LDA against the same mixture relaxed again predicts that CuGe2As3 (space group Cc) (compare: mixture) has a formation energy with respect to competing phases (LDA) of 1 meV per atom.
LDA against the same mixture relaxed again gives Cu3Au-type Ni3In (compare: mixture) a formation energy with respect to competing phases (LDA) of 39 meV per atom.